We ran r2SCAN meta-GGA on VW3Cr4 (space group P4/mmm) and found that its ratio of absorption cross-section to particle volume for a small sphere suspended in water at wavelengths of 400 to 700 nm is 8.3 μm²/μm³ and its ratio of absorption cross-section to particle volume for a small sphere suspended in water at wavelengths of 700 to 1350 nm is 3.3 μm²/μm³.
We ran r2SCAN meta-GGA on tetragonal Ca₂RuInN (calcium ruthenium indium nitride) (space group P4/mmm, No. 123) and found that its partial DOS of Ca 3d states at E$_{F}$ per eV and Ca atom is 0.15, its partial DOS of Ru 4d states at E$_{F}$ per eV and Ru atom is 0.44, its partial DOS of In 5s states at E$_{F}$ per eV and In atom is 0.025, its partial DOS of In 5p states at E$_{F}$ per eV and In atom is 0.34 and its partial DOS of N 2p states at E$_{F}$ per eV and N atom is 0.10.